Computed values

Within r2SCAN+U, Na2V2(PO4)(SO4)F3 (F222) is found to have a net magnetization of 0.00 Bohr magnetons per atom.
MgMn2ZnSn2 (P4mm) was studied in DFT-r2SCAN, where its net magnetization equals 1.24 Bohr magnetons per atom.
Bi₃SbSe₄S₄ (Cm) was studied in vdW-DF-cx, where its net magnetization equals 0.00 Bohr magnetons per atom.
Within DFT-r2SCAN, Zr₂NbAl₂ intermetallic (P4/mbm) is found to have a net magnetization of 0.00 Bohr magnetons per atom.
Within r2SCAN+rVV10, sodium silver tin chloride (NaAg₂SnCl₈) (P2/m) is found to have a net magnetization of 0.00 Bohr magnetons per atom.
Within DFT-r2SCAN, cation-ordered rock salt lithium orthoniobate is found to have a net magnetization of 0.00 Bohr magnetons per atom.
A sheet of calcium manganese iodide (Ca₂MnI₆) (R3̄) (2-layer) was studied in DFT-HSE06, where its net magnetization equals 0.56 Bohr magnetons per atom.
potassium lithium rhodium oxide (KLi₆RhO₆) (R3̄m) was studied in DFT-r2SCAN, where its net magnetization equals 0.14 Bohr magnetons per atom.
Ta(O₂)F₅ (Imm2) was studied in r2SCAN+rVV10, where its net magnetization equals 0.00 Bohr magnetons per atom.
silver bismuth manganese chloride (AgBiMnCl₆) (P3̄1c) was studied in r2SCAN+U+rVV10, where its net magnetization equals 0.00 Bohr magnetons per atom.
BaCaMnCoO₅ (I4/mmm) (+2% [001] uniaxial strain) was studied in DFT-r2SCAN, where its net magnetization equals 0.78 Bohr magnetons per atom.
rubidium lithium neptunium sulfide (RbLiNp₂S₄) (Cmcm) was studied in DFT-r2SCAN, where its net magnetization equals 0.00 Bohr magnetons per atom.
Within DFT-r2SCAN, barium iridium oxide (Ba₃Ir₂O₉) (P6₃/mmc) (remark: the magnetic order is undecided) is found to have a net magnetization of 0.00 Bohr magnetons per atom.